Calculated properties

When rock-salt strontium monoselenide is calculated with BLYP, the unit-cell volume is 261.1 Å³ and the number of formula units Z is 4.

We ran GFN1-xTB (tight binding) on GeC [P3m1] (remark: doubtful: it relaxed to a cell whose proportions differ from the given one's by over 8%) and found that its unit-cell volume (Z = 3) is 79.18 Å³.

We ran HSE on tetragonal MoNb5W4 [#123] and found that its unit-cell volume is 166.1 Å³, its number of formula units Z is 1 and its volume per atom is 16.61 Å³.

We ran r²SCANh on Ca4Al6WO16 [I-43m] and found that its unit-cell volume (Z = 2) is 817.0 Å³.

When monoclinic O5TaV [#11] is calculated with r²SCAN+rVV10, the unit-cell volume is 179.0 Å³ and the number of formula units Z is 2.

When triclinic As3NaO9Sr [#2] is calculated with r²SCAN+rVV10, the unit-cell volume is 402.1 Å³, the number of formula units Z is 2 and the volume per atom is 14.36 Å³.

When orthorhombic AuClI2K4 [#65] is calculated with GGA-PBEsol, the unit-cell volume is 621.0 Å³ and the number of atoms in the cell is 16.

We ran GGA-PBEsol on orthorhombic CaCdCu4O6 [#25] and found that its unit-cell volume is 143.3 Å³ and its number of atoms in the cell is 12.